Simulation summary

## BaCuTe2O7 in Ama2
r²SCAN results
field gradient Vzz (Ba): -9.99 ×10²¹ V/m²
field gradient's asymmetry (Ba): 0.78
quadrupole coupling size (Ba): 57.0 MHz
highest NQR line (Ba): 31.3 MHz
field gradient Vzz (Cu): -11.2 ×10²¹ V/m²
field gradient's asymmetry (Cu): 0.08

## MgTiSiO5 in Cc
r²SCAN results
field gradient Vzz (Mg): -2.56 ×10²¹ V/m²
field gradient's asymmetry (Mg): 0.26
quadrupole coupling size (Mg): 12.3 MHz
highest NQR line (Mg): 3.65 MHz
field gradient Vzz (Ti): -5.88 ×10²¹ V/m²
field gradient's asymmetry (Ti): 0.80

## BaSrCa2Ag4 in R-3m, no. 166
r²SCAN results
field gradient Vzz (Ba): 1.01 ×10²¹ V/m²
field gradient's asymmetry (Ba): 0.00
quadrupole coupling size (Ba): 5.77 MHz
highest NQR line (Ba): 2.89 MHz
field gradient Vzz (Sr): -0.54 ×10²¹ V/m²
field gradient's asymmetry (Sr): 0.00

## Ca2RhPt3Sn4 in P-4m2
r²SCAN results
field gradient Vzz (Ca): 0.91 ×10²¹ V/m²
field gradient's asymmetry (Ca): 0.13
quadrupole coupling size (Ca): 0.897 MHz
highest NQR line (Ca): 0.192 MHz